Simulation summary

With Boltzmann transport at a constant relaxation time (r2SCAN's bands fitted to HSE06's, with spin-orbit coupling), we obtain for sulvanite NbCu3S4 (temperature: 600, bands: hse06, doping: 21) a CRTA Seebeck coefficient α at a p-type doping level of 10²¹ cm⁻³ and 600 K of 122 μV K⁻¹, a conductivity effective mass m*_c at 600 K for a hole concentration of 10²¹ cm⁻³ of 1.11 m₀, a Fermi surface complexity factor at a hole concentration of 10²¹ cm⁻³ and 600 K of 3.0, a p-type power factor maximised over carrier concentration at 600 K for a 10 fs scattering time of 38.9 μW/(cm K²), a best-axis power factor S²σ at optimal hole doping at 600 K for a relaxation time of 10 fs of 38.9 μW/(cm K²) and a thermoelectric power factor (PF) anisotropy ratio, best/worst axis, with hole doping optimised for the best axis (T = 600 K) of 1.0.